SCAN run on Pt2B [P63/mmc] finished: volume of the conventional unit cell (6 atoms) = 74.62 Å³, volume per atom = 12.44 Å³
r²SCAN run on HgBa₂AsSb [#11] finished: volume of the conventional unit cell (10 atoms) = 371.4 Å³, volume per atom = 37.14 Å³
r2SCAN+rVV10 run on Au₂MoO₆C [#140] finished: volume of the conventional unit cell (Z = 4) = 615.6 Å³
PET-MAD-S 1.6 (machine-learned potential) run on Ag₄CuCl₅ (silver copper chloride) [#160] finished: volume of the conventional unit cell (hexagonal axes) = 737.6 Å³, number of atoms in the cell = 30
AM05 run on niobium arsenide (NbAs) [#129] finished: volume of the conventional unit cell = 67.87 Å³, number of formula units Z = 2
r²SCAN run on Sr₂YBiO₆ (strontium yttrium bismuth oxide) [#225] finished: volume of the conventional unit cell (Z = 4) = 612.0 Å³
revPBE run on LaNi₁₂B₆ (lanthanum nickel boride) [#36] finished: volume of the conventional unit cell (76 atoms) = 804.8 Å³, volume per atom = 10.59 Å³
r2SCAN+rVV10 run on Tl₃UNp₂Te₆ (thallium uranium neptunium telluride) [#12] finished: volume of the conventional unit cell = 857.3 Å³, number of atoms in the cell = 24
GGA-PBE run on HfZrS₄ (hafnium zirconium sulfide) [#11] finished: volume of the conventional unit cell = 244.6 Å³, number of formula units Z = 2, volume per atom = 20.38 Å³
r²SCAN run on Si5C3Ge2 [Imm2] (remark: doubtful: it relaxed to a cell whose proportions differ from the given one's by over 8%) finished: volume of the conventional unit cell (Z = 2) = 275.1 Å³, volume per atom = 13.76 Å³
MACE-MPA-0 (machine-learned potential) run on LiBi₄Ta₃O₁₄ (lithium bismuth tantalum oxide) [#15] finished: volume of the conventional unit cell = 1230 Å³, number of formula units Z = 4, volume per atom = 13.98 Å³
r²SCAN run on YMg₃Zn intermetallic [#11] finished: volume of the conventional unit cell = 229.8 Å³, number of formula units Z = 2, volume per atom = 22.98 Å³
PET-OMat (a learned potential that was trained on PBE), at its own relaxed structure and not DFT's run on LiNO3 [R-3c] finished: volume of the conventional unit cell (hexagonal axes, 30 atoms) = 299.4 Å³, volume per atom = 9.980 Å³
r2SCAN+rVV10 run on Ti₃SSe₂Te₃ [#156] finished: volume of the conventional unit cell (Z = 1) = 219.9 Å³, volume per atom = 24.44 Å³
r²SCAN run on perovskite CaZrS3 [Pnma] finished: volume of the conventional unit cell (20 atoms) = 445.2 Å³, volume per atom = 22.26 Å³
rVV10 run on AgHSe [#39] finished: volume of the conventional unit cell = 249.3 Å³, number of atoms in the cell = 12